Crystal & Space group & Functional & Remark & Result \\
\hline
Rh$_{7}$Mn$_{6}$BiLa$_{2}$O$_{24}$ & R$\bar{3}$ & HSE06 & - & net magnetic moment 0.00 μB per formula unit \\
Ga$_{6}$Mg$_{5}$O$_{14}$ & Cmc2$_{1}$ & r2SCAN & - & total spin moment per formula unit 0.00 μB \\
La3SnN & R-3m & r2SCAN & the magnetic order is undecided & magnetic moment per formula unit 0.43 μB \\
BiBa$_{2}$Br & R$\bar{3}$m & r²SCAN+rVV10 & - & total magnetic moment 0.00 μB/formula unit \\